Computed values

* InMg$_6$Sn$_2$ in Immm: DFT (r2SCAN) 5p orbital population per Sn atom (occupied states) 3.7, occupied Sn 5p band centre relative to E$_F$ -3.07 eV
* Ba3MgIr2O9 in P-3m1: DFT (r2SCAN) E$_{form}$ -2.14 eV atom⁻¹
* Ni$_5$Zn$_3$ in Cmmm: DFT (r2SCAN) magnetization M 0.14 μB/atom
* AsCY$_3$ in Cmcm: DFT (r2SCAN) 4d orbital population per Y atom (occupied states) 2.0, 2p orbital population per C atom (occupied states) 3.4, occupied C 2p band centre relative to E$_F$ -1.96 eV, 4s orbital population per As atom (occupied states) 1.5, occupied As 4s band centre relative to E$_F$ -11.04 eV, 4p orbital population per As atom (occupied states) 4.0